Computed values

Calculations on Ba₂SrCaAg in P4/mmm with r2SCAN yield a lattice parameter a of 6.530 Å, a c-axis length of 6.065 Å, a ρ of 3.276 g/cm³ and a ⟨d_NN⟩ of 3.410 Å.
Calculations on YAg₂F₆ in C2/m with r2SCAN yield a volume per atom of 16 Å³/atom.